Computed values

r2SCAN predicts that CaLaNi2As2 (P-3m1) has a position of the reflectivity dip of 710 nm and a reflectance at the dip of 40 %.
r2SCAN+U gives Na4Mn2O5 (Fddd) (at 600 K) a 50% thermal conductivity accumulation frequency of 95 cm-1 and a 90% thermal conductivity accumulation frequency of 242 cm-1.
HSE06 with r2SCAN's spin-orbit shift predicts that monolayer PtS2 stacked on monolayer SiH has a calculated Eg(SiH) of 2.91 eV and a calculated Eg(PtS2) of 2.62 eV.
PET-OMat-S (machine-learned potential) gives Hf4CrFe3 (P4/mmm, No. 123) a bulk elastic modulus of 151 GPa.
r2SCAN with HSE06 band edges predicts that crystalline MoNb in contact with amorphous HfO2 (remark: a learned potential made the glass; doubtful) has a hole Schottky barrier of 3.911 eV.
HSE06 predicts that a Mg–Mg defect pair (MgIn–MgIn) in c-In2O3 has an Eb (Mg_In (q = 0) + Mg_In (q = 0) ⇌ (Mg_In–Mg_In) (q = 0), energy released on pairing) of 1.37 eV and an Eb (Mg_In (q = -1) + Mg_In (q = -1) ⇌ (Mg_In–Mg_In) (q = -2), energy released on pairing) of -0.43 eV.
PBE0 predicts that a N–Si defect pair (NO–SiHf) in monoclinic HfO2 (P21/c, No. 14) has a metastable double donor level (2+/1+) above Ev of 2.57 eV.
HSE06+D3(BJ) predicts that 2H-VS2 has a total magnetic moment per atom of 0.33 μB/atom.
HSE06+SOC predicts that SbTeSe (C2/m, No. 12) has a S (undoped, third-best conducting axis, 300 K) of 133 uV/K, a S (undoped, third-best conducting axis, 600 K) of 252 uV/K and a S (undoped, third-best conducting axis, 900 K) of 194 uV/K.
r2SCAN predicts that CuAu-ordered Ga2AsP (P-4m2, No. 115) has a high-frequency relative permittivity of 10.3, a vibrational part of the static dielectric constant of 2.01, a refraction index of 3.21, a Δn of 0.000, a normal-incidence reflectivity from ε∞ of 0.276 and an optical polarizability of 15.5 Å³ per formula unit.
r2SCAN+rVV10 predicts that amorphous Ti38Nb29Si17Al16 oxide (remark: a learned potential made the glass) has a specific mass of 3.69 g cm⁻³.
r2SCAN gives TaFeCoZn (F-43m, No. 216) a C11 of 251 GPa, a C12 of 126 GPa and a C44 of 124 GPa.
r2SCAN+rVV10 gives PdSe2S4Br2 (P-1, No. 2) an average volume per atom of 25.3 A^3/atom.
r2SCAN predicts that HoPO4 (I41/amd) has a mean Ho on-site force constant of 266 N/m, a mean P on-site force constant of 1015 N/m and a mean O on-site force constant of 347 N/m.
PBE gives scheelite SrWO4 (remark: the highest polar mode's) a zone-center TO phonon frequency of 781 cm-1.
r2SCAN shifted to the HSE06 gap predicts that Ag3HS2 (R-3m, No. 166) has a n(E ⊥ c) at 589 nm of 2.55 and a nc(589 nm) of 2.91.
r2SCAN+U predicts that KCoCl3 (P63/mmc, No. 194) has an average volume per atom of 24.7 A^3/atom.
r2SCAN gives Ba2AuIn3Sn4 (P-4m2, No. 115) a R(450 nm) of 57 %, a R(550 nm) of 57 %, a R(633 nm) of 59 % and a R(650 nm) of 60 %.
r2SCAN+rVV10 gives tetragonal Ta3B2 (100) on an orthorhombic Sb2Se3 (100) substrate a shortest interatomic distance across the interface of 2.12 angstrom and an interface dipole of -1.53 eV.
r2SCAN predicts that TaCo2 (Cmcm) (on the lattice of TaRh2) has a mean density of states in a window of roughly ±0.2 eV centred on EF of 0.911 states/eV per atom, a spin polarisation of the electronic states near the Fermi level of 3.58 % and a largest atomic spin magnetic moment of 1.632 μB.
r2SCAN+SOC gives a neutral C vacancy defect (VC) (next to 3 Nb and 3 W) in Nb2WAlC2 (P63mc, No. 186) (48-atom cell) a mean density of states in a window of roughly ±0.4 eV centred on EF of 0.358 states/eV per atom.
vdW-DF-cx predicts that InBi (P4/nmm) has a volumetric mass density of 9.15 g cm⁻³ and a N(EF) of 0.21 per eV per atom.
HSE06 predicts that Rb2CaCdAs2 (P-4m2, No. 115) has a calculated band gap of 1.29 eV.
r2SCAN predicts that TlCr2SnO8 (C2/m) has a Curie temperature (Tc) of 74 K, a TMF of 135 K, an asymptotic Curie temperature of 135 K and an energy span of the magnon dispersion of 236 meV.
r2SCAN gives LaMnSi2 (Cmcm, No. 63) an imaginary dielectric function ε2 (interband only) at 3 eV of 13 and an imaginary dielectric function ε2 (interband only) at 5 eV of 9.5.
HSE06 gives a random alloy of Mg0.111Zn0.889Te (F-43m) a calculated band gap in the presence of spin-orbit coupling of 2.12 eV and a calculated band-gap bowing of 0.48 eV.
PBEsol+DMFT predicts that Cu2Sb-type MnAlGe (P4/nmm) (-0.5% uniaxial strain along [100]) has a largest screened d-shell local moment in the paramagnetic phase of 1.801 μB and a maximum equal-time d-shell moment of 2.486 μB.
vdW-DF-C09 gives CuNiGe3O8 (Cm) a largest atomic spin magnetic moment of 1.535 μB.
r2SCAN gives MnV4S8 (P63/mmc) a first-neighbor distance r(V–S) of 2.33 angstrom and a first-neighbor distance r(Mn–S) of 2.50 angstrom.
SCAN+rVV10 predicts that Au2TiAl (Fm-3m, No. 225) has a mean density of states in a window of roughly ±0.2 eV centred on EF of 0.428 states/eV per atom and a mean magnitude of the group velocity on the Fermi surface of 4.982 10⁵ m/s.
HSE06+SOC predicts that p-type transport in ScSe2 (C2/m, No. 12) has a thermopower S with 1e+18 carriers/cm³ at 600 K of 527 uV/K, a thermopower S with 1e+19 carriers/cm³ at 600 K of 331 uV/K, a thermopower S with 1e+20 carriers/cm³ at 600 K of 156 uV/K and a thermopower S with 1e+21 carriers/cm³ at 600 K of 71 uV/K.
PET-OMat-S (machine-learned potential) predicts that Hf4InC2As (P-6m2, No. 187) has an elastic stiffness constant C44 of 96.05 GPa, a Voigt-Reuss-Hill Poisson ratio ν_VRH of 0.235, a polycrystalline P-wave velocity of 4.808 km s⁻¹, a transverse sound velocity vt of the polycrystalline aggregate of 2.829 km s⁻¹ and a Debye characteristic temperature from elastic data of 364.0 K.